formula, system, functional, remark, result
amorphous SiO2, O vacancy, HSE06, this method missed its lab check; a learned potential made the glass; HSE06 spreads holes too much in silica, "standard deviation over sites of the vertical charge transition level above the VBM, charge +2 to +1 0.45 eV; standard deviation over sites of the vertical charge transition level above the VBM, charge +1 to 0 1.42 eV; standard deviation over sites of the vertical charge transition level above the VBM, charge -1 to 0 0.80 eV; standard deviation over sites of the vertical charge transition level above the VBM, charge -2 to -1 0.82 eV"
amorphous Ga2O3, Te on Ga's site, HSE06, this method missed its lab check; a learned potential made the glass; often inside a band, "standard deviation over sites of the vertical charge transition level above the VBM, charge +1 to +2 0.17 eV"
amorphous Si3N4, C substituting for N, HSE06, this method missed its lab check in oxides; a learned potential made the glass, "standard deviation over sites of the vertical charge transition level above the VBM, charge 0 to -1 0.51 eV; standard deviation over sites of the vertical charge transition level above the VBM, charge -1 to 0 0.28 eV"
amorphous ZrO (atomic ratio Zr:O = 33.3:66.7), Ti interstitial, HSE06, this method missed its lab check; a learned potential made the glass, "standard deviation over sites of the vertical charge transition level above the VBM, charge +4 to +3 0.23 eV; standard deviation over sites of the vertical charge transition level above the VBM, charge +3 to +4 0.19 eV; standard deviation over sites of the vertical charge transition level above the VBM, charge +2 to +3 0.30 eV; standard deviation over sites of the vertical charge transition level above the VBM, charge +1 to +2 0.33 eV"
amorphous TiO (atomic ratio Ti:O = 33.3:66.7), Bi substituting for Ti, HSE06, this method missed its lab check; a learned potential made the glass, "standard deviation over sites of the vertical charge transition level above the VBM, charge +1 to 0 0.25 eV; standard deviation over sites of the vertical charge transition level above the VBM, charge 0 to +1 0.27 eV; standard deviation over sites of the vertical charge transition level above the VBM, charge 0 to -1 0.27 eV; standard deviation over sites of the vertical charge transition level above the VBM, charge -1 to 0 0.22 eV"
amorphous InO (atomic ratio In:O = 40:60), Se substituting for In, HSE06, this method missed its lab check; a learned potential made the glass; often inside a band, "standard deviation over sites of the vertical charge transition level above the VBM, charge +2 to +3 0.18 eV"
amorphous CaMgSiO (atomic ratio Ca:Mg:Si:O = 10:10:20:60), Cr substituting for Mg, HSE06, this method missed its lab check; a learned potential made the glass; HSE06 spreads holes too much in silica; only 3 of 6 sites gave a value; often inside a band, "standard deviation over sites of the vertical charge transition level above the VBM, charge +1 to +2 0.26 eV"
amorphous AlNO (atomic ratio Al:N:O = 42.9:14.3:42.9), Li interstitial, HSE06, this method missed its lab check in oxides; a learned potential made the glass; only 2 of 6 sites gave a value, "standard deviation over sites of the vertical charge transition level above the VBM, charge 0 to +1 0.05 eV"
amorphous YO (atomic ratio Y:O = 40:60), Mo substituting for Y, HSE06, this method missed its lab check; a learned potential made the glass, "standard deviation over sites of the vertical charge transition level above the VBM, charge +3 to +2 0.34 eV; standard deviation over sites of the vertical charge transition level above the VBM, charge +2 to +3 0.18 eV; standard deviation over sites of the vertical charge transition level above the VBM, charge +2 to +1 0.32 eV; standard deviation over sites of the vertical charge transition level above the VBM, charge +1 to +2 0.15 eV; standard deviation over sites of the vertical charge transition level above the VBM, charge +1 to 0 0.19 eV; standard deviation over sites of the vertical charge transition level above the VBM, charge 0 to +1 0.24 eV"
amorphous ZrSiO (atomic ratio Zr:Si:O = 16.7:16.7:66.7), As substituting for Si, HSE06, this method missed its lab check; a learned potential made the glass, "standard deviation over sites of the vertical charge transition level above the VBM, charge 0 to +1 0.34 eV; standard deviation over sites of the vertical charge transition level above the VBM, charge 0 to -1 0.36 eV; standard deviation over sites of the vertical charge transition level above the VBM, charge -1 to 0 0.31 eV"
amorphous ZnSnO (atomic ratio Zn:Sn:O = 20:20:60), Cu interstitial, HSE06, this method missed its lab check; a learned potential made the glass; only 3 of 6 sites gave a value; often inside a band, "standard deviation over sites of the vertical charge transition level above the VBM, charge +2 to +3 0.15 eV"
amorphous SiNO (atomic ratio Si:N:O = 36.4:18.2:45.5), O vacancy, HSE06, this method missed its lab check in oxides; a learned potential made the glass; HSE06 spreads holes too much in silica; only 2 of 6 sites gave a value, "standard deviation over sites of the vertical charge transition level above the VBM, charge 0 to +1 0.38 eV"
amorphous AlSiO (atomic ratio Al:Si:O = 25:12.5:62.5), Y substituting for Al, HSE06, this method missed its lab check; a learned potential made the glass; HSE06 spreads holes too much in silica, "standard deviation over sites of the vertical charge transition level above the VBM, charge +1 to 0 0.25 eV"
amorphous NbO (atomic ratio Nb:O = 28.6:71.4), Ge substituting for Nb, HSE06, this method missed its lab check; a learned potential made the glass, "standard deviation over sites of the vertical charge transition level above the VBM, charge 0 to -1 0.20 eV; standard deviation over sites of the vertical charge transition level above the VBM, charge -3 to -2 0.43 eV"
amorphous HfSiO (atomic ratio Hf:Si:O = 16.7:16.7:66.7), Ge substituting for Hf, HSE06, this method missed its lab check; a learned potential made the glass; only 3 of 6 sites gave a value, "standard deviation over sites of the vertical charge transition level above the VBM, charge 0 to -1 0.12 eV"
amorphous GeO (atomic ratio Ge:O = 33.3:66.7), Ag interstitial, HSE06, this method missed its lab check; a learned potential made the glass; often inside a band, "standard deviation over sites of the vertical charge transition level above the VBM, charge 0 to -1 0.62 eV"